tetragonal lithium calcium hafnium fluoride Li2CaHfF8 (I-4), temp. 600 K / DFT-r2SCAN / frequency at 50% cumulative lattice thermal conductivity for 100 nm grains: 54 cm-1 / frequency at 90% cumulative lattice thermal conductivity for 100 nm grains: 217 cm-1
monoclinic silver gold sulfide AgAuS2 (C2/m), temp. 300 K / r²SCAN+rVV10 / frequency at 50% cumulative lattice thermal conductivity for 100 nm grains: 69 cm-1 / frequency at 90% cumulative lattice thermal conductivity for 100 nm grains: 237 cm-1
delta-Y2S3 (P21/m), at 600 K / DFT-r2SCAN / frequency at 50% cumulative lattice thermal conductivity for 100 nm grains: 56 cm-1 / frequency at 90% cumulative lattice thermal conductivity for 100 nm grains: 136 cm-1
cubic calcium platinum oxide Ca6PtO8 (Fm-3m), temp. 600 K / DFT-r2SCAN / frequency at 50% cumulative lattice thermal conductivity for 100 nm grains: 96 cm-1 / frequency at 90% cumulative lattice thermal conductivity for 100 nm grains: 274 cm-1
cementite-type tricobalt carbide, temp. 300 K / DFT-r2SCAN / frequency at 50% cumulative lattice thermal conductivity for 100 nm grains: 100 cm-1 / frequency at 90% cumulative lattice thermal conductivity for 100 nm grains: 204 cm-1
monoclinic sodium tin phosphide Na5SnP3 (P21/c), temp. 300 K / DFT-r2SCAN / frequency at 50% cumulative lattice thermal conductivity for 100 nm grains: 42 cm-1 / frequency at 90% cumulative lattice thermal conductivity for 100 nm grains: 165 cm-1
hexagonal Mo2TeSe3 (P-6m2), temp. 300 K / r²SCAN+rVV10 / frequency at 50% cumulative lattice thermal conductivity for 100 nm grains: 82 cm-1 / frequency at 90% cumulative lattice thermal conductivity for 100 nm grains: 132 cm-1
Rb2MgTe2 (Ibam), at 300 K / r²SCAN+rVV10 / frequency at 50% cumulative lattice thermal conductivity for 100 nm grains: 30 cm-1 / frequency at 90% cumulative lattice thermal conductivity for 100 nm grains: 92 cm-1
orthorhombic zinc diphosphide (ZnP2) (Pna21), temp. 300 K / DFT-r2SCAN / frequency at 50% cumulative lattice thermal conductivity for 100 nm grains: 73 cm-1 / frequency at 90% cumulative lattice thermal conductivity for 100 nm grains: 158 cm-1
In2AlMoO6 (R3), at 600 K / r²SCAN+U / frequency at 50% cumulative lattice thermal conductivity for 100 nm grains: 81 cm-1 / frequency at 90% cumulative lattice thermal conductivity for 100 nm grains: 167 cm-1
hexagonal cerium manganese gallium sulfide Ce3MnGaS7 (P63), temp. 300 K / DFT-r2SCAN / frequency at 50% cumulative lattice thermal conductivity for 100 nm grains: 40 cm-1 / frequency at 90% cumulative lattice thermal conductivity for 100 nm grains: 109 cm-1
BaSrAuN (Cmcm), at 300 K / r²SCAN+rVV10 / frequency at 50% cumulative lattice thermal conductivity for 100 nm grains: 96 cm-1 / frequency at 90% cumulative lattice thermal conductivity for 100 nm grains: 269 cm-1
monoclinic bismuth copper oxide BiCuO2 (P21/m), temp. 300 K / r²SCAN+rVV10 / frequency at 50% cumulative lattice thermal conductivity for 100 nm grains: 49 cm-1 / frequency at 90% cumulative lattice thermal conductivity for 100 nm grains: 206 cm-1
SrCr4Se8 (R-3m), at 300 K / r²SCAN+rVV10 / frequency at 50% cumulative lattice thermal conductivity for 100 nm grains: 45 cm-1 / frequency at 90% cumulative lattice thermal conductivity for 100 nm grains: 104 cm-1
monoclinic Ca2RuSbO6 (P21/c), temp. 300 K / DFT-r2SCAN / frequency at 50% cumulative lattice thermal conductivity for 100 nm grains: 94 cm-1 / frequency at 90% cumulative lattice thermal conductivity for 100 nm grains: 246 cm-1
orthorhombic barium vanadium nitride Ba2VN3 (Cmce), temp. 300 K / DFT-r2SCAN / frequency at 50% cumulative lattice thermal conductivity for 100 nm grains: 76 cm-1 / frequency at 90% cumulative lattice thermal conductivity for 100 nm grains: 409 cm-1
langasite-type SNGS, temp. 300 K / DFT-r2SCAN / frequency at 50% cumulative lattice thermal conductivity for 100 nm grains: 62 cm-1 / frequency at 90% cumulative lattice thermal conductivity for 100 nm grains: 265 cm-1
orthorhombic rubidium lithium vanadium oxide Rb2LiVO4 (Cmc21), temp. 300 K / DFT-r2SCAN / frequency at 50% cumulative lattice thermal conductivity for 100 nm grains: 46 cm-1
YMgCuP2 (P3m1), at 300 K / DFT-r2SCAN / frequency at 50% cumulative lattice thermal conductivity for 100 nm grains: 90 cm-1 / frequency at 90% cumulative lattice thermal conductivity for 100 nm grains: 210 cm-1
monoclinic potassium sodium tungsten oxide KNa3WO5 (C2/m), temp. 300 K / DFT-r2SCAN / frequency at 50% cumulative lattice thermal conductivity for 100 nm grains: 56 cm-1 / frequency at 90% cumulative lattice thermal conductivity for 100 nm grains: 290 cm-1
tetragonal MnZr(AsO4)2 (I-4m2), temp. 300 K / r²SCAN+U / frequency at 50% cumulative lattice thermal conductivity for 100 nm grains: 99 cm-1 / frequency at 90% cumulative lattice thermal conductivity for 100 nm grains: 240 cm-1
orthorhombic calcium tin oxide Ca3Sn2O7 (Cmc21), temp. 300 K / DFT-r2SCAN / frequency at 50% cumulative lattice thermal conductivity for 100 nm grains: 81 cm-1 / frequency at 90% cumulative lattice thermal conductivity for 100 nm grains: 278 cm-1
pseudobrookite-type Sc2TiO5, temp. 300 K / DFT-r2SCAN / frequency at 50% cumulative lattice thermal conductivity for 100 nm grains: 116 cm-1 / frequency at 90% cumulative lattice thermal conductivity for 100 nm grains: 323 cm-1
LiErP4O12 (C2/c), at 300 K / DFT-r2SCAN / frequency at 50% cumulative lattice thermal conductivity for 100 nm grains: 62 cm-1 / frequency at 90% cumulative lattice thermal conductivity for 100 nm grains: 356 cm-1
trigonal gadolinium oxyselenide (Gd2O2Se) (P-3m1), temp. 300 K / DFT-r2SCAN / frequency at 50% cumulative lattice thermal conductivity for 100 nm grains: 89 cm-1 / frequency at 90% cumulative lattice thermal conductivity for 100 nm grains: 145 cm-1
cubic cadmium zinc sulfide CdZn3S4 (P-43m), temp. 600 K / DFT-r2SCAN / frequency at 50% cumulative lattice thermal conductivity for 100 nm grains: 53 cm-1 / frequency at 90% cumulative lattice thermal conductivity for 100 nm grains: 130 cm-1
monoclinic Ca2TeO5 (C2/c), temp. 600 K / DFT-r2SCAN / frequency at 50% cumulative lattice thermal conductivity for 100 nm grains: 87 cm-1 / frequency at 90% cumulative lattice thermal conductivity for 100 nm grains: 367 cm-1
BaSbSe2F (P-1), at 300 K / r²SCAN+rVV10 / frequency at 50% cumulative lattice thermal conductivity for 100 nm grains: 40 cm-1 / frequency at 90% cumulative lattice thermal conductivity for 100 nm grains: 198 cm-1
cubic Zr-Co-Bi compound ZrCoBi (F-43m), temp. 600 K / DFT-r2SCAN / frequency at 50% cumulative lattice thermal conductivity for 100 nm grains: 81 cm-1 / frequency at 90% cumulative lattice thermal conductivity for 100 nm grains: 175 cm-1
orthorhombic gadolinium orthoferrite, temp. 600 K / r²SCAN+U / frequency at 50% cumulative lattice thermal conductivity for 100 nm grains: 67 cm-1 / frequency at 90% cumulative lattice thermal conductivity for 100 nm grains: 321 cm-1
rhombohedral BaMn(SeO4)2 (R-3), temp. 300 K / r²SCAN+U / frequency at 50% cumulative lattice thermal conductivity for 100 nm grains: 61 cm-1 / frequency at 90% cumulative lattice thermal conductivity for 100 nm grains: 166 cm-1
SrYAgSe2S (Cmcm), at 300 K / DFT-r2SCAN / frequency at 50% cumulative lattice thermal conductivity for 100 nm grains: 51 cm-1 / frequency at 90% cumulative lattice thermal conductivity for 100 nm grains: 145 cm-1